{"formula": "LiNbO2", "sg": "P63/mmc", "case": "+1% biaxial strain in the (10-10) plane", "xc": "GGA-PBEsol", "remark": "without LO-TO splitting", "highest optical phonon frequency at Γ [cm^-1]": 696}
{"formula": "TlPu2F7", "sg": "Cmmm", "xc": "HSE", "computed band gap [eV]": 3.25}
{"formula": "Ta2PdSi2", "sg": "Immm", "xc": "HSE03", "mean density of states in a window of roughly ±0.2 eV centred on E_F [states/eV per atom]": 0.216}
{"formula": "Na4SnO3", "sg": "Cc", "case": "119Sn Mössbauer spectrum", "xc": "r²SCAN", "Sn Mössbauer isomer shift with respect to CaSnO3 or SnO2 [mm/s]": 1.59, "Sn quadrupole splitting [mm/s]": 1.43, "tin electric field gradient (V_zz) [×10²¹ V/m²]": -17.1, "asymmetry parameter of the electric field gradient at Sn": 0.18}
{"formula": "Ca2PoI2", "sg": "P-3m1", "xc": "r2SCAN shifted to the HSE06 gap with spin–orbit coupling", "refractive index for 589 nm light polarised normal to the c axis": 2.38, "refractive index n_c at 589 nm": 2.30}
{"formula": "Ba2RuO5", "sg": "I4mm", "xc": "r²SCAN", "formation enthalpy [eV per atom]": -2.06}
{"formula": "orthorhombic perovskite SrHfO3", "sg": "Pnma", "xc": "vdW-DF2", "atomic volume [Å³/atom]": 14.5}
{"formula": "Cs2U2O7(010) surface", "sg": "C2/m", "case": "terminated by Cs2U2O7 over Cs2U2O7", "xc": "r²SCAN", "surface energy γ [J m-2]": 0.51}
{"formula": "Sc3RhZn2", "sg": "Cmmm", "xc": "r²SCAN", "modulus of rigidity (G) [GPa]": 50.3, "Young modulus [GPa]": 129, "Poisson ratio": 0.28, "calculated density [g/cc]": 5.73, "K [GPa]": 98.6, "universal anisotropy factor A_U": 0.68}
{"formula": "MgCrMoO6", "sg": "Cm", "xc": "PBEsol+DMFT", "max. long-lived d moment (PM state) [μ_B]": 1.837, "max. instantaneous d moment [μ_B]": 2.262}
{"formula": "NaTbS2", "sg": "R-3m", "xc": "r2SCAN shifted to the HSE06 gap", "refractive index n (λ → ∞)": 2.21, "ε_inf": 4.89, "RI at 589 nm": 2.32, "birefringence Δn at long wavelengths": 0.114, "optical birefringence at 589 nm": 0.141, "constringence": 16}
{"formula": "orthorhombic SnSe", "sg": "Pnma", "experiment": "band gap 0.9 eV (Pnma, indirect)", "xc": "r2SCANh", "computed band gap [eV]": 1.27}